Computed values

| Compound | Space group | measured | Theory | Result |
|---|---|---|---|---|
| RuPdBe2 | Fm-3m | - | r2SCAN | D_calc 8.61 g/cm³; electronic DOS g(EF) 0.45 per eV per atom |
| CsY2Ga6 | P6/mmm | - | PBE | D_calc 5.33 g/cm³; energy relative to the most stable decomposition products 50 meV/atom; cohesion energy 3.21 eV atom⁻¹; electronic DOS g(EF) 0.55 per eV per atom |
| rhombohedral Ba2ZnB6O12 | No. 148 | - | r2SCAN | D_calc 4.13 g/cm³; energy relative to the most stable decomposition products 14 meV/atom; cohesion energy 6.37 eV atom⁻¹ |
| LuAlO3 | R3c | LuAlO3 (Pnma): density 8.4 g/cm³ (298 K, Ce-activated) | r2SCAN | D_calc 8.30 g/cm³; energy relative to the most stable decomposition products 60 meV/atom; cohesion energy 6.85 eV atom⁻¹ |